Computed values

orthorhombic Sc5TiIn2 (Amm2) by r2SCAN meta-GGA (remark: metallic, and in good metals electrons carry most of the heat) → bulk over shear modulus 1.61, longitudinal sound speed 5.30 km/s, transverse sound speed 3.09 km/s, mean sound speed 3.43 km/s, Debye temperature 362 K, minimum lattice thermal conductivity 0.80 W/(m K)
Mg4Cl3FAt4 (I-42m) by BEEF-vdW → formation energy -1.44 eV per atom